First-principles data

compound & space group & method & result \\
\hline
Al2PoTe2 & Imm2 & hybrid DFT (HSE06) & unit cell volume 333.7 Å³; number of formula units Z 2 \\
BaNbO$_6$SrZr & P4mm & DFT (PBEsol) & unit cell volume (Z = 1) 137.9 Å³ \\
AlO$_5$ScSi & P$\bar{1}$ & DFT (r2SCAN) & unit cell volume 181.9 Å³; number of atoms in the cell 16; volume per atom 11.37 Å³ \\
BAlSb2 & R3m & PBE+D3(BJ) & unit cell volume (hexagonal axes) 280.8 Å³; number of atoms in the cell 12; volume per atom 23.40 Å³ \\
distorted inverse spinel CuLiO$_4$V & - & PBE+U & unit cell volume 301.3 Å³; number of atoms in the cell 28; volume per atom 10.76 Å³ \\
Tl3I2Cl & C2/c & r²SCAN+rVV10 & unit cell volume (Z = 4) 919.4 Å³ \\
NaS$_2$Y & R$\bar{3}$m & DFT (r2SCAN) & unit cell volume (hexagonal axes) 271.8 Å³; number of atoms in the cell 12 \\
K$_2$O$_6$SnW & Fm$\bar{3}$m & r²SCAN50 & unit cell volume (40 atoms) 486.7 Å³; volume per atom 12.17 Å³ \\
CNb & P6$_3$/mmc & DFT (PBEsol) & unit cell volume (Z = 2) 46.39 Å³ \\
FePd$_6$Pt & Cmcm & DFT (PBE) & unit cell volume (Z = 4) 482.3 Å³ \\
AsMnV & P4/nmm & hybrid DFT (HSE06) & unit cell volume 91.38 Å³; number of atoms in the cell 6 \\
Mn4Fe3Sb3 & I4/mmm & r²SCAN+rVV10 & unit cell volume 323.4 Å³; number of atoms in the cell 20 \\
Al$_2$Ga$_3$KP$_6$Sn & R3m & hybrid DFT (HSE06) & unit cell volume (hexagonal axes, 39 atoms) 875.9 Å³ \\
La2Ag2Al3 & Cmcm & DFT (r2SCAN) & unit cell volume 661.9 Å³; number of atoms in the cell 28 \\
AlRe$_2$V & F$\bar{4}$3m & DFT (LDA) & unit cell volume 220.7 Å³; number of formula units Z 4 \\
F$_3$FeO$_9$V$_5$ & Amm2 & PBE+U & unit cell volume 399.6 Å³; number of atoms in the cell 36 \\
InLu$_2$Zn & I4/mmm & DFT (PBEsol) & unit cell volume (Z = 2) 177.2 Å³ \\
AgCuY & I4mm & DFT (r2SCAN) & unit cell volume 116.5 Å³; number of formula units Z 2 \\
AsClMg$_2$ & R3m & DFT (LDA) & unit cell volume (hexagonal axes, Z = 3) 297.6 Å³ \\
magnetite (Fe3O4) & Fd-3m & PBEsol, at 300 K with vibrations, on the crystal relaxed again in that & unit cell volume (56 atoms) 569.0 Å³ \\
TeZn & P6$_4$22 & AM05 & unit cell volume 152.1 Å³; number of atoms in the cell 6 \\
C$_5$PbSi$_4$ & I$\bar{4}$ & PET-OMAD-S (machine-learned potential) & unit cell volume 231.0 Å³; number of atoms in the cell 20 \\
Ni$_8$Ti & I4/mmm & MEAM (force field) & unit cell volume (18 atoms) 202.4 Å³ \\
AgBaSn$_3$ & I4mm & AM05 & unit cell volume (10 atoms) 280.8 Å³ \\